DFT results

Crystal; Symmetry; Functional; Result
wurtzite beryllium telluride; P6_3mc; revPBE; "volume of the conventional unit cell 92.01 Å³; number of atoms in the cell 4"
BiTlSeTe; P-6m2; r2SCAN; "conventional cell volume 263.5 Å³; number of formula units Z 2; volume per atom 32.94 Å³"
ZrTiFe2Ir2Ga2; P-4m2; r2SCAN; volume of the unit cell (8 atoms) 112.1 Å³
La2AuAl6Si4; R-3m; r2SCAN; volume of the conventional unit cell (hexagonal axes, 39 atoms) 817.0 Å³
Ga3BP3Bi; Amm2; r2SCAN+D3(BJ); cell volume V (Z = 2) 320.5 Å³
PdIr; R-3m; r2SCAN; "unit cell volume (hexagonal axes) 174.9 Å³; number of atoms in the cell 12; volume per atom 14.58 Å³"
WCrB2; Amm2; OFR2; "cell volume 74.61 Å³; number of formula units Z 2"
Mg4HfN4; C2/m; r2SCAN; unit cell volume (Z = 2) 219.6 Å³
Mg3P2; P-3m1; r2SCAN; "unit cell volume (5 atoms) 96.69 Å³; volume per atom 19.34 Å³"
MgCdZn2S4; Amm2; MACE-MPA-0+D3(BJ) (machine-learned potential); "volume of the conventional unit cell 344.4 Å³; number of formula units Z 2"
BaMgI4; Pnma; r2SCAN+rVV10; unit cell volume (24 atoms) 1062 Å³
Ba2Sr2Cd4Si3Ge; I4mm; PET-OMAD-S (machine-learned potential); "conventional cell volume 631.4 Å³; number of atoms in the cell 24; volume per atom 26.31 Å³"
LiNd3CuTi(SO4)4(TeO3)4; P1; r2SCAN+U; volume of the conventional unit cell (Z = 1) 581.3 Å³
NbWSe4; P-6m2; GFN1-xTB (tight binding); "conventional cell volume 110.0 Å³; number of formula units Z 1; volume per atom 18.33 Å³"
Cu3Ge2Sb5; R-3m; r2SCAN+rVV10; volume of the conventional unit cell (hexagonal axes, Z = 12) 2819 Å³
zirconium sulfocarbide MAX phase; -; PBEsol; "unit cell volume 119.8 Å³; number of formula units Z 2; volume per atom 14.97 Å³"